compound; symmetry; system; method; remark; defect formation energy at mid-gap [eV]
Ca5P8; C2/m; Ge replacing P (Ge_P), Wyckoff position 4i (0.45, 0, 0.34), at the chemical potential limit that most favours the defect; r2SCAN with HSE06 band edges; -; 0.05
Cd7ZnTe8; F-43m; Li on Cd's site, site 24g at 0.0 0.25 0.25, in the growth that favours it most; r2SCAN+rVV10 with HSE06 band edges; -; 0.15
In2SrS4; Fddd; In antisite on the Sr site (In_Sr), Wyckoff site 16f, x = 0.12, y = 0.37, z = 0.12, optimal growth conditions for forming this defect; r2SCAN+rVV10 with HSE06 band edges; -; 1.34
lapieite (NiCuSbS3); -; F replacing S (F_S), Wyckoff position 4a at (0.21, 0.13, 0.91), chemical potentials most favourable to the defect; r2SCAN with HSE06 band edges; -; 1.21
HgMg3Se4; Pmn2_1; Li replacing Mg (Li_Mg), 4b site (0.25, 0.33, 0.5), under growth conditions most favorable to the defect; r2SCAN+rVV10 with HSE06 band edges; further charges may be stable; 0.37
WIn6O12; R-3; F replacing O (F_O), Wyckoff site 18f, x = 0.02, y = 0.18, z = 0.88, optimal growth conditions for forming this defect; r2SCAN with HSE06 band edges; further charges may be stable; -1.18
Y2K5Si4O13F; P2_1/m; O antisite on the F site (O_F), optimal growth conditions for forming the defect; r2SCAN with HSE06 band edges; further charges may be stable; 0.27
InAlTe3; Cc; Dy on In's site, in the growth that favours it most; r2SCAN+rVV10 with HSE06 band edges; -; 1.36
AlMgYSe4; Imma; missing Al atom (V_Al), optimal growth conditions for forming the defect; r2SCAN+rVV10 with HSE06 band edges; further charges may be stable; 2.40
In2Cu2TeS3; C2; In antisite on the Cu site (In_Cu), optimal growth conditions for forming the defect; r2SCAN with HSE06 band edges; further charges may be stable; 0.59
Zn3TeSe2; Cc; N replacing Se (N_Se), Wyckoff position 4a at (0.39, 0.25, 0.63), chemical potentials most favourable to the defect; r2SCAN+rVV10 with HSE06 band edges; -; 1.39
ZnHg3S4; P-43m; La replacing Hg (La_Hg), optimal growth conditions for forming the defect; r2SCAN+rVV10 with HSE06 band edges; -; 0.88
Mo3WSe8; P-6m2; missing Mo atom (V_Mo), Wyckoff site 2h, x = 1/3, y = 2/3, z = 0.25, optimal growth conditions for forming this defect; r2SCAN+rVV10 with HSE06 band edges; further charges may be stable; 3.50
altaite (PbTe); -; F replacing Te (F_Te), optimal growth conditions for forming the defect; r2SCAN+rVV10 with HSE06 band edges; -; 1.00
Mg2Pt3O8; C2/m; F on O's site, site 4i at 0.4 0 0.63, in equilibrium with the phases into which the crystal would decompose; r2SCAN with HSE06 band edges; further charges may be stable; 2.21
PbCa2; Pnma; Sb replacing Pb (Sb_Pb), optimal growth conditions for forming the defect; r2SCAN with HSE06 band edges; further charges may be stable; 0.22